Calculated properties

trigonal Ga₃₆PN₃₅ (P3m1, No. 156) by r2SCANh => unit cell volume (Z = 1) 827.3 Å³
orthorhombic Ir₂HfSi (Pnma, No. 62) by r²SCAN => cell volume (16 atoms) 245.8 Å³
orthorhombic MnFeB (Fddd, No. 70) by r²SCAN => unit cell volume 456.0 Å³, number of formula units Z 16
tetragonal Ta₂NbRh (P4₂/mmc, No. 131) by r²SCAN => unit cell volume (8 atoms) 135.9 Å³
monoclinic MgHgCd₂S₄ (Cm, No. 8) by r²SCAN => cell volume (16 atoms) 398.3 Å³
monoclinic TlLiMg₃O₄ (Cm, No. 8) by GGA-PBEsol => unit cell volume 226.4 Å³, number of atoms in the cell 18
NaTaF6 (P42/mcm) by SevenNet-0 (machine-learned potential) => volume of the unit cell (16 atoms) 235.6 Å³
rutile PtO₂ (P4₂/mnm, No. 136) by GGA-PBE => cell volume V (Z = 2) 67.56 Å³
rhombohedral Ga₃B₂As₄Sb (R3m, No. 160) by r2SCAN+D3(BJ) => unit-cell volume (hexagonal axes) 592.4 Å³, number of atoms in the cell 30
galena (PbS) (Fm-3m, No. 225) by rev-vdW-DF2 => volume of the unit cell (8 atoms) 211.9 Å³
monoclinic BaSrCa₂S₈ (P2, No. 3) by r2SCAN+rVV10 => cell volume V 303.3 Å³, number of formula units Z 1
Sn (Cmcm) by r²SCAN => cell volume V (24 atoms) 914.6 Å³
rhombohedral InGaCdO₄ (R3m, No. 160) by r²SCAN => volume of the conventional unit cell (hexagonal axes) 267.3 Å³, number of formula units Z 3
Na4LiF5 (I4/mmm) by GGA-PBE => unit-cell volume (20 atoms) 244.4 Å³
monoclinic Li₂ScSbS₄ (P2/m, No. 10) by GGA-PBEsol => conventional cell volume 148.7 Å³, number of atoms in the cell 8, volume per atom 18.58 Å³
hexagonal Sc₃RhIn₂Al₃ (P-62m, No. 189) by r²SCAN => unit cell volume 174.7 Å³, number of atoms in the cell 9
CsAlSe2 (Fd-3m) by WC => unit-cell volume 1227 Å³, number of atoms in the cell 32
tetragonal Ag₂CuSbS₄ (I-42m, No. 121) by r²SCAN => unit-cell volume 358.0 Å³, number of atoms in the cell 16
monoclinic TaTiW₂Si₄C₈ (Cm, No. 8) by PET-OMAD-S (machine-learned potential) => unit-cell volume 373.8 Å³, number of formula units Z 2, volume per atom 11.68 Å³
rhombohedral MgCdZn₄O₆ (R3, No. 146) by LDA => conventional cell volume (hexagonal axes) 434.4 Å³, number of atoms in the cell 36
rhombohedral CaBi₂Te₄ (R-3m, No. 166) by HSE06+D3 => unit cell volume (hexagonal axes, Z = 3) 676.2 Å³, volume per atom 32.20 Å³
Pb3CdTe4 (Cmmm) by PET-OMAD-S (machine-learned potential) => unit cell volume 508.2 Å³, number of atoms in the cell 16
hexagonal NbTe (P6₃/mmc, No. 194) by HISS => unit cell volume (4 atoms) 83.71 Å³, volume per atom 20.93 Å³
Si (Ibam) by GGA-PBE => unit cell volume (12 atoms) 219.6 Å³